Calculated properties

isokite (CaMg(PO4)F) | r²SCAN | heat capacity per unit mass at constant volume and 298 K: 0.773 J g⁻¹ K⁻¹
ZnInAsTe (Pmn21) | HSE | calculated minimum direct band gap: 1.13 eV | calculated Eg^SOC: 0.93 eV | ρ: 5.53 g/cc | signed distance to the hull of all other phases (positive above): 11 meV/atom
monoclinic Cs2Cd2Se2S (C2/m) | r²SCAN+rVV10 | principal EFG component Vzz at the Se site: -9.43 ×10²¹ V/m² | EFG asymmetry parameter η at the Se site: 0.81 | principal EFG component Vzz at the S site: 13.8 ×10²¹ V/m² | EFG asymmetry parameter η at the S site: 0.14 | S NQCC (absolute value): 23.1 MHz | highest pure quadrupole resonance frequency of sulfur: 11.6 MHz
monoclinic RbCrSnSe4 (Pm) | r²SCAN+rVV10 | calculated minimum direct band gap: 1.19 eV | calculated Eg^SOC: 0.72 eV
NdCuS2 (P21/c), Nd on Cu's site, in the growth that favours it most | r²SCAN with HSE06 band edges | ΔEf(q = +2) with the Fermi energy at the VBM: 1.25 eV
monoclinic SrTe2F10 (C2/c) | r²SCAN+rVV10 | mean Sr on-site force constant: 78 N/m | mean Te on-site force constant: 493 N/m | mean F on-site force constant: 126 N/m
trigonal Ti2ZrSe2Te4 (P3m1), +1.6% biaxial (0001) strain at constant perpendicular cell length | MS-B86bl | average DOS within approximately ±0.2 eV of the Fermi level: 0.523 states/eV per atom
La8Sn5Bi (I-4) | r²SCAN | Fermi-level DOS including spin-orbit effects: 0.88 per eV per atom
rock-salt NbN(100)/rhombohedral RbLaSe2(10-14) junction | r²SCAN+rVV10 (remark: this method failed a lab check: work of separation) | separation work: 0.848 J/m2
tetragonal Nb2Co2AlBi (I-42d), evaluated at temperature T = 300 K | r²SCAN | lattice thermal conductivity (κl) along [100]: 13 W/m-K | LTC along the b-axis: 13 W/m-K | κL along c: 9.5 W/m-K
MgZnZrO4 (Imma) | r²SCAN | F_vib(50 K): 66 meV/atom | F_vib(100 K): 64 meV/atom | F_vib(200 K): 57 meV/atom | F_vib(298 K): 41 meV/atom | F_vib(600 K): -41 meV/atom | F_vib(1000 K): -207 meV/atom
YCuO3 (Pnma), at 300 K | r²SCAN | κph: 9.4 W/m-K | κL (isotopically pure): 9.5 W/m-K | κL at 100 nm grain size: 6.4 W/m-K | lattice component of thermal diffusivity: 3.3 mm²/s | ρc_v: 2.87 MJ/(m³ K) | heat-capacity-weighted relative anharmonic linewidth (% of phonon frequency): 1.3